Sc6Ni2Si (Immm); r²SCAN (remark: the crystal is unstable); energy release (−ΔE) on reactive uptake of H$_2$ 3.29 eV per molecule